DFT results

Cs$_2$HgPdI$_6$ in I4/mmm by r2SCAN+rVV10 => volume of the conventional unit cell (Z = 2) 814.8 Å³
Ta2Re in I4/mmm by r²SCAN => volume of the conventional unit cell (6 atoms) 100.5 Å³
PdSe$_2$O$_5$ in C2/c by rev-vdW-DF2 => volume of the conventional unit cell 463.0 Å³, number of formula units Z 4, volume per atom 14.47 Å³
Sc$_3$Cu$_2$Hg in P4/mmm by BEEF-vdW => volume of the conventional unit cell (6 atoms) 114.6 Å³
VMo$_2$O$_6$ in P4$_2$/mnm by r2SCAN+U+rVV10 => volume of the conventional unit cell 196.2 Å³, number of atoms in the cell 18
BaAgAs in P6$_3$/mmc by PBEsol => volume of the conventional unit cell (Z = 2) 160.2 Å³
FePb2TaO6 in Fm-3m by MACE-MPA-0 (machine-learned potential) => volume of the conventional unit cell 532.4 Å³, number of formula units Z 4, volume per atom 13.31 Å³
SnPbSSe in P2/m by PBEsol => volume of the conventional unit cell (8 atoms) 207.4 Å³, volume per atom 25.92 Å³
YRu$_3$AlSn in P6$_3$/mmc by r²SCAN => volume of the conventional unit cell 217.9 Å³, number of atoms in the cell 12
HgCu$_4$ in I4/m by PET-OMat-S (machine-learned potential) => volume of the conventional unit cell 137.9 Å³, number of formula units Z 2
C$_2$N$_2$Se in Cmce by r2SCAN+rVV10 => volume of the conventional unit cell 806.8 Å³, number of atoms in the cell 40, volume per atom 20.17 Å³
RbCdCl$_2$F in P4/mmm by r2SCAN+rVV10 => volume of the conventional unit cell 119.4 Å³, number of atoms in the cell 5
Mg$_3$(PO$_4$)$_2$ in P2$_1$/c by r²SCAN => volume of the conventional unit cell 580.8 Å³, number of atoms in the cell 52
AlIn$_3$N$_2$PAs in P1 by CHGNet 0.3.0 (machine-learned potential) => volume of the conventional unit cell 158.0 Å³, number of formula units Z 1
W$_4$Ni in I4/m by SevenNet-l3i5 (machine-learned potential) => volume of the conventional unit cell (10 atoms) 154.5 Å³
Ag$_2$Ni$_3$Zn in P4/mmm by r²SCAN => volume of the conventional unit cell (Z = 1) 78.03 Å³